Simulation summary

Na4Cr3VSe8 in R-3m by r2SCAN → energy above hull 2 meV/atom, cohesive energy 3.59 eV/atom, density 4.64 g/cm³
K2Sc2SnS6 in C2/m by r2SCAN+rVV10 → energy above hull 7 meV/atom, cohesive energy 4.56 eV/atom, density 2.94 g/cm³, formation energy with spin-orbit coupling -1.633 eV/atom
Li2InGaO4 in P2/m by r2SCAN → energy above hull 67 meV/atom, cohesive energy 4.49 eV/atom, density 5.52 g/cm³
NaTlPuBr6 in P-31c by r2SCAN+U → energy above hull 21 meV/atom, density 4.71 g/cm³
Hf2CoRhAs2 in Pm by r2SCAN → energy above hull 16 meV/atom, cohesive energy 5.70 eV/atom, density 10.74 g/cm³, formation energy with spin-orbit coupling -0.928 eV/atom
Sr4AlMoO8 in Cmmm by r2SCAN+U → energy above hull 0.0 meV/atom, density 5.34 g/cm³
RbPt2Te3 in R-3m by r2SCAN+rVV10 → energy above hull 0.0 meV/atom, cohesive energy 4.08 eV/atom, density 7.75 g/cm³, formation energy with spin-orbit coupling -0.617 eV/atom
CdTeAt in C2/m by r2SCAN+rVV10 → energy above hull 30 meV/atom, density 6.49 g/cm³, formation energy with spin-orbit coupling -0.350 eV/atom
Na2HgIn2Br6 in C2/m by r2SCAN+rVV10 → energy above hull 79 meV/atom, cohesive energy 2.64 eV/atom, density 4.37 g/cm³, formation energy with spin-orbit coupling -1.067 eV/atom
IrSbS in Pbca by r2SCAN → energy above hull 0.0 meV/atom, cohesive energy 4.79 eV/atom, density 10.08 g/cm³, formation energy with spin-orbit coupling -0.573 eV/atom; vs measured: IrSbS (tolovkite, P213): density 10.5 g/cm³ (calculated from X-ray cell)
C6H4CuN6O4 in C2/m by r2SCAN+rVV10 → energy above hull 557 meV/atom, cohesive energy 4.75 eV/atom, density 1.95 g/cm³
TlNd(SeO4)2 in C2/m by r2SCAN (remark: 4f levels left out) → energy above hull 1 meV/atom, density 4.63 g/cm³, formation energy with spin-orbit coupling -1.435 eV/atom
In3HfF7 in Cm by r2SCAN+rVV10 → energy above hull 85 meV/atom, cohesive energy 4.72 eV/atom, density 5.24 g/cm³, formation energy with spin-orbit coupling -2.817 eV/atom
GaCr3TiSe8 in R3m by r2SCAN → energy above hull 0.0 meV/atom, cohesive energy 3.88 eV/atom, density 5.29 g/cm³
AgAlSiSe4 in I-4 by r2SCAN+rVV10 → energy above hull 6 meV/atom, cohesive energy 3.84 eV/atom, density 4.55 g/cm³
Sr3LaBi3 in P2_13 by r2SCAN+rVV10 → energy above hull 0.0 meV/atom, cohesive energy 3.73 eV/atom, density 6.75 g/cm³, formation energy with spin-orbit coupling -1.178 eV/atom
silver indium ditelluride in P-4m2 by r2SCAN+rVV10 → energy above hull 10 meV/atom, cohesive energy 3.02 eV/atom, density 5.94 g/cm³, formation energy with spin-orbit coupling -0.309 eV/atom; vs measured: AgInTe2 (I-42d): cohesive energy 2.68 eV per atom (mass spectrometry), formation enthalpy -123 kJ/mol; AgInTe2 (chalcopyrite, I-42d): density 6.08 g/cm³
orthorhombic ferrous disulfide by r2SCAN → energy above hull 0.0 meV/atom, cohesive energy 4.04 eV/atom, density 4.93 g/cm³; vs measured: cohesive energy 3.92 eV per atom (marcasite), density 4.87 g/cm³ (marcasite, 298 K)
AcMo(PO4)2 in P-3 by r2SCAN+U → energy above hull 17 meV/atom, density 5.37 g/cm³, formation energy with spin-orbit coupling -2.865 eV/atom
Cs2WBr2F4 in I4/mmm by r2SCAN+U+rVV10 → energy above hull 0.0 meV/atom, density 5.11 g/cm³
K4Zn2SnSi in Amm2 by r2SCAN → energy above hull 0.0 meV/atom, cohesive energy 1.96 eV/atom, density 2.72 g/cm³, formation energy with spin-orbit coupling -0.175 eV/atom
NaAg2AsCl6 in R3 by r2SCAN+rVV10 → energy above hull 62 meV/atom, cohesive energy 2.84 eV/atom, density 3.72 g/cm³
AgMnP2O7 in P2_1/c by r2SCAN+U → energy above hull 0.0 meV/atom, density 4.26 g/cm³
K2SiH2F4 in C2/m by r2SCAN → energy above hull 0.0 meV/atom, cohesive energy 3.98 eV/atom, density 2.59 g/cm³